DFT results

orthorhombic intermetallic Au4Ag3 [#71]
functional: HSE06
calculated energy band gap: 0.00 eV